Calculated properties

r²SCAN gives IrPt$_{3}$Ge$_{4}$ (space group Pm) a ρ × λ (worst axis) of 29.8 ×10⁻¹⁶ Ω m². r²SCAN predicts that magnesium orthogermanate (Mg$_{2}$GeO$_{4}$) (space group Imma) has a vibrational contribution to the free energy at 50 K of 78 meV per atom, a vibrational contribution to the free energy at 100 K of 78 meV per atom, a vibrational contribution to the free energy at 200 K of 73 meV per atom, a vibrational contribution to the free energy at 298 K of 62 meV per atom, a vibrational contribution to the free energy at 600 K of -6 meV per atom and a vibrational contribution to the free energy at 1000 K of -150 meV per atom. r2SCAN + SOC gives hole carriers in neodymium oxytelluride (Nd$_{2}$O$_{2}$Te) (space group I4/mmm) a peak thermoelectric power factor per relaxation time at room temperature of 45 ×10¹⁰ W/(m K² s), a peak thermoelectric power factor per relaxation time at 600 K of 91 ×10¹⁰ W/(m K² s) and a peak thermoelectric power factor per relaxation time at 900 K of 120 ×10¹⁰ W/(m K² s). r²SCAN predicts that MgPd$_{14}$Sb (space group P4/mmm) has an average Mg Bader charge of 1.62 e, an average Pd Bader charge of -0.17 e and an average Sb Bader charge of 0.74 e. r²SCAN predicts that Ru$_{2}$Si (space group Cm) has a real part of the dielectric function at 633 nm of 0.58 and an ε$_{2}$ at 633 nm of 27. r2SCAN+rVV10 gives Ag2SiTe3 (space group Cc) a rigidity modulus of 11.9 GPa, a Young's modulus E of 32.3 GPa, a negative ratio of transverse to axial strain of 0.36, a calculated density of 5.84 g cm⁻³, a bulk modulus B of 35.4 GPa and an elastic anisotropy index Aᵁ of 3.2. GGA-PBEsol gives Ba$_{4}$Se$_{2}$BrCl$_{3}$ (space group Cm) a min. optical phonon freq. at Γ (imag. as negative) of 47.32 1/cm, a relative permittivity ε$_{r}$ (electronic contribution, averaged over directions) of 4.002 and an orientationally averaged refractive index in the long-wavelength limit of 2.001. r2SCAN+rVV10 predicts that Na$_{3}$Pu$_{2}$SbTe$_{6}$ (space group C2/m) has an electron density-of-states effective mass of 6.4 m_e, a N$_{C}$ (300 K) of 4.1e+20 cm⁻³, an energy offset of the next same-spin conduction band of 0.00 eV, an opposite-spin CB edge relative to the overall CB minimum of 0.00 eV, an effective mass of a hole (m*$_{h}$) of 34 m_e and a valence-band density-of-states effective mass of 13 m_e. HSE06 gives K$_{3}$SbO$_{4}$ (space group P$\bar{4}$3n) a theoretical smallest direct gap of 4.452 eV. WC predicts that Ruddlesden–Popper K$_{3}$Cd$_{2}$F$_{7}$ has a theoretical smallest direct gap of 4.458 eV. HSE06 gives lanthanum hafnate (La$_{2}$Hf$_{2}$O$_{7}$) (space group Cmc2$_{1}$) a theoretical smallest direct gap of 5.67 eV. r²SCAN gives Sc$_{5}$ZrAl$_{6}$ (space group Immm) a R at λ = 450 nm of 56 %, a R at λ = 550 nm of 60 %, a R at λ = 633 nm of 60 % and a R at λ = 650 nm of 60 %.